[r2SCAN+rVV10] NO2 (Pnma), (301) surface (remark: perhaps lowered by a distortion): surface energy = 0.18 J/m²
[r2SCAN meta-GGA] Nb5Ti (Cmmm), (131) facet: surface energy = 2.16 J/m²
[r2SCAN meta-GGA] Pt2ScSi (Cmcm), (112) facet: surface energy = 1.66 J/m²
[r2SCAN+rVV10] H4Mg3O (R-3m), (01-18) facet: surface energy = 0.71 J/m²
[r2SCAN meta-GGA] CrNi (P4/mmm), (101) facet: surface energy = 2.36 J/m²
[r2SCAN meta-GGA] Mo2N7Sr5 (P-1), (001) facet, top layer Mo, then N: surface energy = 1.26 J/m²
[r2SCAN meta-GGA] Mg2Si2AsP3 (C2), (30-1) surface: surface energy = 0.86 J/m²
[r2SCAN meta-GGA] Cr2B5 (P-3m1), (10-13) surface: surface energy = 2.43 J/m²